First-principles data

According to r2SCAN, PdSrBaF₆ in Aea2, no. 41 (remark: without LO-TO splitting) has a maximum zone-center phonon frequency (no LO-TO splitting) of 528 cm-1. At the PET-OMAD-S (machine-learned potential) level, Ca₂Zn₂SiGa in P6̄m2, no. 187 (remark: without LO-TO splitting) shows a maximum zone-center phonon frequency (no LO-TO splitting) of 297 cm-1.